Calculated properties

At the revPBE+D3 level, beta-Ga2Se3 (space group Cc) shows a cell volume V of 480.6 Å³ and a number of atoms in the cell of 20.
According to DFT-LDA, spinel iron chromite has a cell volume V of 539.8 Å³ and a number of atoms in the cell of 56.
At the GGA-PBEsol level, cubic ordered AlAs0.25P0.75 (space group P-43m, cubic) shows a cell volume V of 168.0 Å³ and a number of atoms in the cell of 8.
At the SevenNet-l3i5 (machine-learned potential) level, Al3NbO7 (space group Cmcm) shows a cell volume V of 564.5 Å³ and a number of formula units Z of 4.
At the r2SCAN+rVV10 level, trigonal HfSe5Te5Ti4 (space group P3m1, trigonal) shows a cell volume V of 382.5 Å³, a number of formula units Z of 1 and a volume per atom of 25.50 Å³.
According to MACE-MPA-0+D3(BJ) (machine-learned potential), LuScCu2O4 (space group P-3m1) has a cell volume V (Z = 1) of 108.5 Å³.
At the HSEsol level, tetragonal indium monosulfide (space group I4/mcm, tetragonal) shows a cell volume V of 390.9 Å³, a number of atoms in the cell of 16 and a volume per atom of 24.43 Å³.
According to r2SCAN+U+rVV10, monoclinic AgBr12Mn5 (space group C2/m, monoclinic) has a cell volume V (36 atoms) of 968.0 Å³.
According to r2SCAN+SOC, cubic VW (space group Fd-3m, cubic) has a cell volume V of 233.1 Å³ and a number of formula units Z of 8.
At the r²SCAN level, triclinic Ba2Fe5Ge4 (space group P-1, triclinic) shows a cell volume V of 226.7 Å³ and a number of atoms in the cell of 11.
According to MACE-MPA-0 (machine-learned potential), tetragonal HfO6Pb2Ti (space group I4mm, tetragonal) has a cell volume V of 275.0 Å³ and a number of formula units Z of 2.
According to PBE0, FeB-type thorium monosilicide has a cell volume V (Z = 4) of 193.6 Å³.
According to GGA-PBEsol, monoclinic CoGa2Mg (space group P2_1/c, monoclinic) has a cell volume V (Z = 4) of 236.1 Å³.
At the GGA-PBEsol level, tetragonal cobalt digermanide (space group I4/mcm, tetragonal) shows a cell volume V of 162.5 Å³, a number of formula units Z of 4 and a volume per atom of 13.54 Å³.
At the r²SCAN level, NaY(CO3)2 (space group R-3c) shows a cell volume V (hexagonal axes, 60 atoms) of 721.8 Å³ and a volume per atom of 12.03 Å³.
According to PET-OMAD-S (machine-learned potential), ZrMoGe2 (space group R-3m) has a cell volume V (hexagonal axes, 12 atoms) of 214.6 Å³.